| Crystal | Space group | Method | Result |
|---|---|---|---|
| Al4BGaN6 | Cm | rMS-RPBEl | volume of the unit cell (24 atoms) 239.1 Å³ |
| Au2Br3Cs6I | C2 | GGA-PBEsol | volume of the unit cell (24 atoms) 1143 Å³ |
| hafnium niobium silicide (HfNb3Si4) | Pmmm | PET-MAD-S 1.6 (machine-learned potential) | volume of the unit cell (Z = 1) 129.8 Å³ |
| thallium bismuth selenide (TlBiSe2) | P3m1 | r2SCAN+rVV10 | volume of the unit cell (Z = 2) 236.7 Å³; volume per atom 29.59 Å³ |
| SSeTe2Zn4 | I-42m | revPBE0 | volume of the unit cell 408.9 Å³; number of formula units Z 2 |
| ZnHg3S4 | Amm2 | PET-OMAD-S (machine-learned potential) | volume of the unit cell 397.9 Å³; number of formula units Z 2 |
| Ir3In2Al intermetallic | P4/mmm | r2SCAN-L | volume of the unit cell (Z = 1) 95.62 Å³ |
| GePdPtSi | P21/m | PET-MAD-S 1.6 (machine-learned potential) | volume of the unit cell 125.4 Å³; number of formula units Z 2 |
| cesium tantalum sulfide (CsTaS3) | P63mc | r2SCAN+rVV10 | volume of the unit cell (10 atoms) 274.9 Å³; volume per atom 27.49 Å³ |
| Br2CdGa2Ge2Te2 | P-3m1 | r2SCAN+D4 | volume of the unit cell (Z = 1) 256.5 Å³; volume per atom 28.50 Å³ |
| O22Te8Zr3 | P-1 | r2SCAN meta-GGA | volume of the unit cell (33 atoms) 535.6 Å³ |
| GeSiO4 | I-4 | GGA-PBEsol | volume of the unit cell 184.7 Å³; number of formula units Z 2 |
| Y2CuGa intermetallic | Fm-3m | N12-SX | volume of the unit cell (Z = 4) 354.4 Å³; volume per atom 22.15 Å³ |
| zirconium niobium carbide (Zr2NbC3) | P63/mmc | r2SCAN meta-GGA | volume of the unit cell (Z = 2) 148.6 Å³ |
| F2HLi3Pd | P-6m2 | r2SCAN meta-GGA | volume of the unit cell 68.74 Å³; number of atoms in the cell 7 |
| Hg7S3SeTe3 | R3m | HSE06 hybrid DFT | volume of the unit cell (hexagonal axes) 1274 Å³; number of atoms in the cell 42 |
| AuCu2Ag intermetallic | P4/mmm | HSE12s | volume of the unit cell (4 atoms) 59.89 Å³ |
| CsCl-type AlRu | - | GGA-PBEsol | volume of the unit cell (Z = 1) 26.46 Å³ |
| As3GeIr6La | P-6m2 | r2SCAN meta-GGA | volume of the unit cell 177.5 Å³; number of atoms in the cell 11 |
| Nb2S6Se4Sn3 | P3m1 | r2SCAN+rVV10 | volume of the unit cell (15 atoms) 341.6 Å³ |
| Nb4W5 | I4/mmm | HSE06 hybrid DFT | volume of the unit cell (Z = 2) 297.9 Å³ |
| magnesium zinc hafnium oxide (MgZnHf2O6) | R3 | SevenNet-l3i5 (machine-learned potential) | volume of the unit cell (hexagonal axes) 352.8 Å³; number of formula units Z 3 |
| CoIrZn2 intermetallic | I4/mmm | r2SCAN meta-GGA | volume of the unit cell (8 atoms) 104.8 Å³ |
| strontium indium phosphide (SrIn2P2) | P63/mmc | GGA-PBEsol | volume of the unit cell (Z = 2) 256.8 Å³ |
| Mn2ZnGa intermetallic | I4/mmm | PET-OMat-S (machine-learned potential) | volume of the unit cell 214.6 Å³; number of atoms in the cell 16 |
| titanium thallium nitride (Ti3TlN) | Pm-3m | r2SCAN meta-GGA | volume of the unit cell (5 atoms) 73.81 Å³; volume per atom 14.76 Å³ |
| barium copper arsenide (Ba2CuAs) | Fm-3m | SevenNet-0 (machine-learned potential) | volume of the unit cell 509.8 Å³; number of atoms in the cell 16 |
| calcium chromium arsenide (CaCrAs) | P4/nmm | r2SCAN meta-GGA | volume of the unit cell 125.4 Å³; number of atoms in the cell 6 |
| Ni5Pd3 intermetallic | I4/mmm | PET-OMat-S (machine-learned potential) | volume of the unit cell 201.8 Å³; number of atoms in the cell 16 |
| indium gold sulfide (InAuS) | Cmme | SevenNet-0 (machine-learned potential) | volume of the unit cell 362.8 Å³; number of atoms in the cell 12 |
| rock-salt SrO | Fm-3m | GGA-PBE | volume of the unit cell 140.2 Å³; number of atoms in the cell 8 |
| barium cadmium antimonide (BaCdSb2) | I4/mmm | GGA-PBEsol | volume of the unit cell 491.0 Å³; number of atoms in the cell 16 |